Calculated properties

When orthorhombic Ca2InN in Cmcm is calculated with DFT (r2SCAN), the plasma frequency is 2.8 eV, the vF,rms is 0.48 ×10⁶ m/s, the ħω_ln is 6.0 meV, the ħω̄_2 is 12 meV, the Eliashberg function moment 2∫ω α²F(ω) dω is 130 meV² and the λ-weighted median phonon energy is 4.8 meV.
When cubic CHf2 in Fd-3m is calculated with PBEsol + SOC, the plasma frequency is 2.9 eV, the vF,rms is 0.41 ×10⁶ m/s, the D(EF) including both spins is 0.32 per eV per atom, the electron-phonon interaction constant λel-ph is 0.16, the transport EPC parameter is 0.19 and the λtr-weighted median phonon energy is 18 meV.